Calculated properties

crystal; symmetry; theory; result
HfPdCu4; F-43m; r2SCAN; "unscreened plasma energy of free electrons 3.20 eV; lowest plasmon 9.62 eV; sunlight absorbed by an opaque piece 40 %; daylight through a 10 nm film 18 %; mean interband ε2 from 800 to 2500 nm 40"
Sn3GaCu4La2; No. 115; r2SCAN; "unscreened plasma energy of free electrons 4.71 eV; least unscreened plasma energy over polarisations 3.87 eV; lowest plasmon 13.14 eV; plasmonic quality −ε1/ε2 at 633 nm 0.02; sunlight absorbed by an opaque piece 43 %; daylight through a 10 nm film 27 %"
Ni5LaP3; No. 63; r2SCAN; "unscreened plasma energy of free electrons 2.64 eV; least unscreened plasma energy over polarisations 2.33 eV; lowest plasmon 16.61 eV; sunlight absorbed by an opaque piece 47 %; daylight through a 10 nm film 30 %; width of hyperbolic range 0.00 eV"
Zn2Au5Sr2; No. 123; r2SCAN; "unscreened plasma energy of free electrons 5.49 eV; least unscreened plasma energy over polarisations 4.79 eV; lowest plasmon 10.23 eV; plasmonic quality −ε1/ε2 at 633 nm 0.66; sunlight absorbed by an opaque piece 29 %; daylight through a 10 nm film 27 %"
AgCu2TeSe; P21/m; r2SCAN; "unscreened plasma energy of free electrons 3.13 eV; least unscreened plasma energy over polarisations 1.43 eV; lowest plasmon 1.79 eV; width of clear window above plasmon 0.00 eV; sunlight absorbed by an opaque piece 61 %; daylight through a 10 nm film 73 %"
ZnY6Te3S2; No. 12; r²SCAN+rVV10; "unscreened plasma energy of free electrons 3.01 eV; least unscreened plasma energy over polarisations 2.25 eV; lowest plasmon 16.22 eV; sunlight absorbed by an opaque piece 58 %; daylight through a 10 nm film 52 %; width of hyperbolic range 0.00 eV"
Rh3ZrSc2; No. 123; r2SCAN; "unscreened plasma energy of free electrons 4.89 eV; least unscreened plasma energy over polarisations 4.71 eV; lowest plasmon 11.09 eV; plasmonic quality −ε1/ε2 at 633 nm 0.27; sunlight absorbed by an opaque piece 43 %; daylight through a 10 nm film 42 %"
Zn5Ta4; No. 139; r2SCAN; "unscreened plasma energy of free electrons 4.64 eV; least unscreened plasma energy over polarisations 3.52 eV; lowest plasmon 17.92 eV; sunlight absorbed by an opaque piece 45 %; daylight through a 10 nm film 24 %; width of hyperbolic range 0.00 eV"